Task: estimate the DFT-r2SCAN result for GaBi in Fm-3m.
Answer: average volume per atom 26.1 Å^3/atom

Q: What does HSE12 give for BeCu2GeS4 in I-42m?
A: The average volume per atom is 17.2 Å^3/atom.